We ran PET-OMat-S (machine-learned potential) on Ge3SnO8 (Cmmm, No. 65) and found that its unit-cell volume is 251.1 Å³ and its number of formula units Z is 2.

When α-quartz-type GaAsO4 (P3121) is calculated with PBEsol, the cell volume (Z = 3) is 247.8 Å³ and the volume per atom is 13.77 Å³.

When ZnAl3As3S (Pmn21) is calculated with HSEsol, the unit cell volume (16 atoms) is 346.6 Å³.

When BaCaC2O6 (P21/m) is calculated with PBEsol, the volume of the unit cell is 262.7 Å³, the number of formula units Z is 2 and the volume per atom is 13.13 Å³.

When CuAu7 (I4/mmm, No. 139) is calculated with EAM (force field), the unit-cell volume is 261.6 Å³, the number of atoms in the cell is 16 and the volume per atom is 16.35 Å³.

When CaAl2Si2-type BaMg2As2 (P-3m1) is calculated with PBE, the volume of the conventional unit cell is 136.9 Å³, the number of formula units Z is 1 and the volume per atom is 27.37 Å³.

We ran HSE06+D3 on KTA (KTiO5As) and found that its volume of the conventional unit cell (64 atoms) is 904.3 Å³ and its volume per atom is 14.13 Å³.

When Sn3InLiKCs3 (Cc, No. 9) is calculated with r2SCAN, the volume of the unit cell (36 atoms) is 1537 Å³.

We ran rVV10 on Mo4STe7 (P3m1, No. 156) and found that its volume of the conventional unit cell is 305.3 Å³ and its number of atoms in the cell is 12.

We ran GFN1-xTB (tight binding) on C3Si5 (P3m1, No. 156) (remark: doubtful: it relaxed to a cell whose proportions differ from the given one's by over 8%) and found that its cell volume V is 107.6 Å³ and its number of atoms in the cell is 8.

When ZnK4P2 (C222_1, No. 20) is calculated with PET-OMAD-S+D3(BJ) (machine-learned potential), the unit cell volume (28 atoms) is 796.4 Å³.

When Cr2BaOS2 (P4/mmm, No. 123) is calculated with r2SCAN, the unit cell volume (6 atoms) is 109.7 Å³ and the volume per atom is 18.28 Å³.

When Tl3AsSe3 (R3m, No. 160) is calculated with revPBE, the unit-cell volume (hexagonal axes, Z = 3) is 724.1 Å³ and the volume per atom is 34.48 Å³.

When CdSn2Sb2 (R-3m) is calculated with r2SCAN+rVV10, the volume of the conventional unit cell (hexagonal axes) is 426.4 Å³ and the number of formula units Z is 3.

We ran PET-MAD-S 1.6 (machine-learned potential) on In4Sr3BaP4 (I4mm, No. 107) and found that its unit cell volume (24 atoms) is 726.0 Å³.

When orthorhombic SnSrO3 (Pnma, No. 62) is calculated with r2SCANh, the unit-cell volume is 262.6 Å³ and the number of formula units Z is 4.

We ran SevenNet-l3i5 (machine-learned potential) on Nb5Se4 (I4/m, No. 87) and found that its unit cell volume is 346.4 Å³, its number of formula units Z is 2 and its volume per atom is 19.25 Å³.

We ran r2SCAN+rVV10+SOC on BiSbSTe2 (R3m) and found that its unit cell volume (hexagonal axes) is 456.7 Å³ and its number of atoms in the cell is 15.

We ran r2SCAN+rVV10 on Ge2NbOF7 (Pc, No. 7) and found that its unit cell volume is 364.1 Å³ and its number of formula units Z is 2.

We ran r2SCAN on TaHf4C4N (I4/m, No. 87) and found that its conventional cell volume is 240.2 Å³, its number of atoms in the cell is 20 and its volume per atom is 12.01 Å³.

We ran HSE06 on Au5La (P6/mmm, No. 191) and found that its conventional cell volume is 127.1 Å³ and its number of atoms in the cell is 6.

When Sn4CuTi (P4/mcc, No. 124) is calculated with r2SCAN, the volume of the unit cell is 252.6 Å³ and the number of formula units Z is 2.

We ran PBEsol on GaK3H6 (Fm-3m, No. 225) and found that its unit cell volume is 601.8 Å³, its number of atoms in the cell is 40 and its volume per atom is 15.04 Å³.

We ran r2SCAN on Cd3MgS4 (C2/m, No. 12) and found that its unit cell volume is 314.7 Å³ and its number of atoms in the cell is 16.